{"formula": "CrVAsO6", "sg": "P42nm", "xc": "r2SCAN+U", "energy above hull [meV/atom]": 0.0, "density [g/cm³]": 5.28}
{"formula": "KTlTcF6", "sg": "P-31c", "xc": "r²SCAN", "energy above hull [meV/atom]": 38, "cohesive energy [eV/atom]": 4.17, "density [g/cm³]": 4.48, "formation energy with spin-orbit coupling [eV/atom]": -2.538}
{"formula": "calcium copper oxide (CaCuO2)", "sg": "C2/m", "xc": "r2SCAN+U", "energy above hull [meV/atom]": 47, "density [g/cm³]": 4.64}
{"formula": "calcium manganese tin chloride (Ca2MnSnCl8)", "sg": "P2/m", "xc": "r2SCAN+U+rVV10", "energy above hull [meV/atom]": 36, "density [g/cm³]": 2.79, "formation energy with spin-orbit coupling [eV/atom]": -2.023}
{"formula": "potassium mercury manganese bromide (KHgMnBr5)", "sg": "C2/c", "xc": "r2SCAN+U+rVV10", "energy above hull [meV/atom]": 62, "density [g/cm³]": 4.48, "formation energy with spin-orbit coupling [eV/atom]": -1.117}
{"formula": "C8H6ClFO3", "sg": "P21", "xc": "r2SCAN+rVV10", "energy above hull [meV/atom]": 250, "cohesive energy [eV/atom]": 5.02, "density [g/cm³]": 1.69}
{"formula": "yttrium titanium oxide (Y2Ti3O9)", "sg": "Pnma", "xc": "r²SCAN", "energy above hull [meV/atom]": 52, "cohesive energy [eV/atom]": 6.95, "density [g/cm³]": 4.71}
{"formula": "LiHgZn2F8", "sg": "Cmmm", "xc": "r²SCAN", "energy above hull [meV/atom]": 34, "cohesive energy [eV/atom]": 3.22, "density [g/cm³]": 5.44, "formation energy with spin-orbit coupling [eV/atom]": -2.221}
{"formula": "K2NiPd2O6", "sg": "C2/m", "xc": "r2SCAN+U", "energy above hull [meV/atom]": 0.0, "density [g/cm³]": 5.02}
{"formula": "magnesium manganese selenide (Mg6MnSe8)", "sg": "Fm-3m", "xc": "r²SCAN", "energy above hull [meV/atom]": 29, "cohesive energy [eV/atom]": 3.53, "density [g/cm³]": 4.32}
{"formula": "cesium niobium chloride (Cs2NbCl6)", "sg": "I4/mmm", "xc": "r2SCAN+rVV10", "energy above hull [meV/atom]": 0.0, "cohesive energy [eV/atom]": 3.86, "density [g/cm³]": 3.55}
{"formula": "C13H11N", "sg": "Pc", "xc": "r2SCAN+rVV10", "energy above hull [meV/atom]": 182, "cohesive energy [eV/atom]": 5.21, "density [g/cm³]": 1.29}